- Na2CoSi4O10 [P-1, No. 2]: r2SCAN+U E_hull 0.0 meV atom⁻¹, density ρ 2.89 g cm⁻³